According to PBE+U, Co2F6Li [P4_2nm] (remark: other calculations of this phase find no net moment) has a magnetic moment of 1.00 μB per formula unit.

According to vdW-DF-cx, CuHf5Mn4 [P4/mmm] (remark: other calculations of this phase find no net moment) has a total spin moment per formula unit of 3.15 μB.

At the BEEF-vdW level, Ru2SiV [Fm-3m] (remark: in its own antiferromagnetic order) shows a magnetic moment per formula unit of 0.00 μB.

According to r²SCAN, MgP4 [P4_12_12] has a magnetic moment per formula unit of 0.00 μB.

At the r²SCAN level, Ir4Re [I4/m] shows a magnetic moment of 0.00 μB/formula unit.

At the r²SCAN+rVV10 level, H3NaO8S2 [P1] shows a net moment of 0.00 μB/formula unit.

At the PBE+D3 level, pyrite-type O2Ru shows a total magnetic moment of 0.00 μB per formula unit.

According to r²SCAN, Pb3SiZr5 [P6_3/mcm] has a total spin moment of 0.00 μB/formula unit.

At the r²SCAN+rVV10 level, Cl5CuLi4 [Cmmm] shows a magnetic moment of 0.00 μB/formula unit.

According to r²SCAN+rVV10, GeH2NaO [R-3m] has a net moment of 0.00 μB/formula unit.

According to PBEsol+SOC, CoNi2Zn [I4/mmm] has a net magnetic moment of 2.31 μB per formula unit.

At the r²SCAN level, BiLi2Mg [Fm-3m] shows a net magnetic moment of 0.00 μB per formula unit.

According to r²SCAN, CoHO2 [R3m] has a total spin moment of 0.00 μB per formula unit.

At the PBEsol level, BrF5MnRb2 [I4mm] (remark: another spin order may be lower) shows a total spin moment per formula unit of 3.00 μB.

At the r²SCAN level, CInMnSc2 [P4/mmm] shows a net magnetic moment of 0.00 μB per formula unit.

At the r²SCAN level, MgN3Zr2 [Pnma] shows a magnetic moment per formula unit of 0.00 μB.